According to DFT (r2SCAN), Sr4Ca3Sn3N2 in Cmmm has an ε2^inter(0.5 eV) of 5.8, an ε2^inter(0.75 eV) of 4.1, an ε2^inter(1 eV) of 5.2, an ε2^inter(1.25 eV) of 7.0, an ε2^inter(1.5 eV) of 12 and an ε2^inter(2 eV) of 11. According to DFT (r2SCAN), CaLa2Zn2 in Cmcm has an ε2^inter(3 eV) of 7.3 and an ε2^inter(5 eV) of 3.9. According to DFT (r2SCAN), ScFeCoB2 in I-4m2 has an ε2^inter(3 eV) of 14 and an ε2^inter(5 eV) of 7.2. According to r2SCAN+rVV10, Ba3Pt2Sb3 in Cmcm has an ε2^inter(0.5 eV) of 12, an ε2^inter(0.75 eV) of 9.5, an ε2^inter(1 eV) of 11, an ε2^inter(1.25 eV) of 15, an ε2^inter(1.5 eV) of 14 and an ε2^inter(2 eV) of 15. According to DFT (r2SCAN), Rh2MnSi in P4/mmm has an ε2^inter(0.5 eV) of 38, an ε2^inter(0.75 eV) of 35, an ε2^inter(1 eV) of 34, an ε2^inter(1.25 eV) of 28, an ε2^inter(1.5 eV) of 20 and an ε2^inter(2 eV) of 15. At the DFT (r2SCAN) level, ScHf2Zn6 in P6/mmm shows an ε2^inter(0.5 eV) of 52, an ε2^inter(0.75 eV) of 20, an ε2^inter(1 eV) of 20, an ε2^inter(1.25 eV) of 24, an ε2^inter(1.5 eV) of 22 and an ε2^inter(2 eV) of 13. At the DFT (r2SCAN) level, EuNi4B in P6/mmm shows an ε2^inter(0.5 eV) of 70, an ε2^inter(0.75 eV) of 56, an ε2^inter(1 eV) of 41, an ε2^inter(1.25 eV) of 32, an ε2^inter(1.5 eV) of 25 and an ε2^inter(2 eV) of 24. According to DFT (r2SCAN), Ti2MnPtSb2 in R3m has an ε2^inter(0.5 eV) of 6.6, an ε2^inter(0.75 eV) of 7.2, an ε2^inter(1 eV) of 9.9, an ε2^inter(1.25 eV) of 11, an ε2^inter(1.5 eV) of 9.9 and an ε2^inter(2 eV) of 15.